Computed values

Crystal  Symmetry  System  Functional  Remark  Result
monoclinic potassium erbium tungstate  C2/c  absolute temperature 600 K  r²SCAN  -  median mean free path Λ of thermal energy carriers 4.6 nm; κ-weighted median phonon speed 2.3 km/s; thermal-conductivity-weighted median phonon lifetime 2.3 ps
Ca3Al2Ge4  C2/m  -  r²SCAN  -  DOS at EF 0.022 per eV per atom
monoclinic Ni-Pt-Bi compound NiPtBi₄  P2₁/c  -  r²SCAN+rVV10  -  unscreened plasma frequency 3.28 eV; root-mean-square Fermi velocity 5.55 ×10⁵ m/s; bulk resistivity × electron mean free path 27.2 ×10⁻¹⁶ Ω m²; lowest Drude plasma frequency 3.21 eV; maximum plasma frequency 3.34 eV; product of bulk resistivity and mean free path (ρ0λ) along the optimal axis 26.6 ×10⁻¹⁶ Ω m²
rhombohedral manganese titanium gallium sulfide Mn₂Ti₃GaS₈  R3̄m  -  PBEsol  not the ground state  density of electronic states g(E) within roughly 0.4 eV on either side of the Fermi level 0.518 states/eV per atom; spin polarisation near the Fermi level -27.83 %; isotropic shear modulus μ (Hill approximation) 31.16 GPa; isotropic Young's modulus in the Voigt–Reuss–Hill (VRH) scheme 83.02 GPa; C11 122.4 GPa; C12 54.98 GPa
NaLi2UCl6  R3  -  r²SCAN+U  -  saturation magnetic polarisation Js 0.15 T
rhombohedral Al₄CdSb₄S  R3m  electron transport  HSE06+SOC  -  (S²σ/τ)_max at T = 600 K 13 ×10¹⁰ W/(m K² s); (S²σ/τ)_max at T = 900 K 30 ×10¹⁰ W/(m K² s)
monoclinic silver magnesium indium sulfide AgMg₂InS₄  Cm  temperature: 300, mass of: Mg, mass: 112.0  Boltzmann equation in r²SCAN+rVV10, with Mg's mass set to 112  -  κl,avg (300 K, BTE, r2SCAN, mass of one element modified) 1.26 W m⁻¹ K⁻¹; phonon thermal conductivity κph in the highest-κ direction at 300 K, from the Boltzmann equation with r2SCAN and a modified mass for one element 1.73 W m⁻¹ K⁻¹; smallest principal component of the lattice thermal conductivity tensor at 300 K from the Boltzmann transport equation with r²SCAN and a modified mass for one element 1.00 W m⁻¹ K⁻¹; κ_lat anisotropy ratio (max/min) at 300 K from the r2SCAN phonon BTE with mass substitution on a single element 1.74; mean phonon thermal conductivity of the isotopically pure crystal at 300 K from the Boltzmann transport equation in r2SCAN, with the mass of one element altered 1.29 W m⁻¹ K⁻¹; average frequency-normalised phonon broadening at 300 K from Boltzmann transport in r2SCAN with a modified mass for one element 3.03 %
trigonal Ti₃SeCl₇  P3  absolute temperature 600 K  r²SCAN+U+rVV10  -  phonon frequency below which 50% of the heat is carried 43 cm-1; phonon frequency below which 90% of the heat is carried 97 cm-1
orthorhombic Ti-Pd compound Ti₂Pd₃  Cmcm  Ti 2p core electrons, reference: titanium, in space group 194  r²SCAN  -  binding energy with respect to EF 454.52 eV; core-level shift 0.72 eV; ΔBE (initial-state contribution) 0.87 eV; screening contribution to ΔEB -0.15 eV
beta-calcium nitride  -  C_{N} defect  r²SCAN with HSE06 band edges  -  number of unpaired spins in charge state +3 0.00; number of unpaired spins in charge state +2 1; number of unpaired spins in charge state 0 1; number of unpaired spins in charge state -1 0.00
LaPd4Zn2Al  R-3m  -  r²SCAN  -  cell volume per atom 17.4 Å^3/atom
monoclinic molybdenum oxydibromide  C2/m  -  r²SCAN+U+rVV10  -  shear modulus of elasticity 25 GPa; Young's modulus 61 GPa
PbGe3  P-4m2  +0.5% biaxial strain in the (110) plane  r²SCAN  -  relative change in the (110) interplanar spacing -0.446 %
orthorhombic cesium samarium manganese selenide CsSmMnSe₃  Cmcm  absolute temperature 600 K  r²SCAN+rVV10  -  lattice thermal conductivity 0.69 W m⁻¹ K⁻¹; isotopically pure lattice thermal conductivity 0.69 W m⁻¹ K⁻¹; polycrystalline lattice thermal conductivity (100 nm grain size) 0.60 W m⁻¹ K⁻¹; lattice heat diffusivity 0.52 mm²/s; volumetric heat capacity at constant volume 1.32 MJ/(m³ K); Cv-weighted anharmonic phonon linewidth as % of frequency 4.5
B2PAs  I-42d  -1.5% uniaxial strain along [110]  PBEsol  -  cell volume per atom 12.4 Å^3/atom
monoclinic ordered Mg₀.₂₅Zn₀.₇₅S  C2/m  in the MgCd₃S₄ lattice  PBEsol  -  lowest zone-center optical phonon frequency (negative if imaginary) -93.77 cm-1
monoclinic indium uranium bromide In₂UBr₆  P2₁/c  -  r²SCAN+U  -  average In Bader charge 0.77 e; average U Bader charge 2.24 e; average Br Bader charge -0.63 e
tetragonal CdCuAgSiTe₄  I4̄  -  perturbation theory (r²SCAN)  -  ion-clamped dielectric constant passed to AMSET 10.3
high-pressure clinoenstatite (magnesium metasilicate)  -  Li_{Mg} defect, atomic position 4e: 0, 0.73, 0.25  r²SCAN with HSE06 band edges  further charges may be stable  (0/-) acceptor level above the valence band 1.83 eV; (0/-) acceptor level below the conduction band 4.81 eV
Bi2CuSbSe5  Pnma  -  r²SCAN+rVV10  -  cell volume per atom 27.6 Å^3/atom
m-zirconium dioxide  -  Sc_{Zr}-C_{O} complex  PBE0  C_O(+6) may not be converged  Eb (positive if bound) for C_{O} (q = +6) + Sc_{Zr} (q = -1) → (C_{O}-Sc_{Zr}) (q = +5) 1.72 eV
ReSi on top of Si(100), with interfacial Ge  -  -  r²SCAN with HSE06 band edges  this method failed its lab check  n-type Schottky barrier 0.65 eV; p-type Schottky barrier 0.47 eV
monoclinic C₁₈H₁₃NO  C2/c  -  r²SCAN  -  electronic band gap at the r2SCAN level without SOC 2.57 eV
orthorhombic potassium lithium fluoride KLi₂F₃  Immm  -  RPA@r²SCAN  doubtful: it includes the strain energy of another functional's geometry  ΔEf -3.07 eV atom⁻¹
cubic niobium ruthenium germanide NbRu₂Ge  Fm3̄m  -  HSE06  -  calculated Eg 0.00 eV
La2GeN  Cmcm  -  r²SCAN  metallic, and in good metals electrons carry most of the heat  ratio of bulk modulus to shear modulus 1.68; vl 4.57 km/s; shear sound velocity 2.64 km/s; Debye sound velocity vD 2.93 km/s; Debye temperature 307 K; κ_min 0.68 W m⁻¹ K⁻¹
monoclinic ordered Mg₂Sn₀.₂₅Si₀.₇₅O₄  Pm  -  revTPSS  -  direction-averaged hole mass mh (harmonic mean) 2.135 m0; median energy of optical excitations 11.32 eV
LaZn12  I4/mmm  -  r²SCAN  -  shear modulus of elasticity 59.5 GPa; Young's modulus 146 GPa; Poisson ratio (ν) 0.23; ρ 7.50 g/cm3; inverse volume compressibility 88.6 GPa; universal elastic anisotropy (AU) 0.16
tetragonal Li₄OBr₂  I4/mmm  uniaxial strain ε = +2.25% along [110]  r²SCAN  without LO-TO splitting  highest Γ-point phonon frequency 534 cm-1
trigonal sodium barium lanthanum bromide NaBaLaBr₆  P3  -  HSE06  -  cell volume per atom 30.9 Å^3/atom
triclinic lithium thallium copper bromide LiTlCuBr₄  P1̄  -  r²SCAN+U+rVV10  -  normalized first moment of the occupied Br 4p projected density of states about the VBM -1.68 eV
Ho2Cu2In  P4/mbm  (201) surface, ending in Cu over Ho  r²SCAN  -  γ_surf 1.18 J/m^2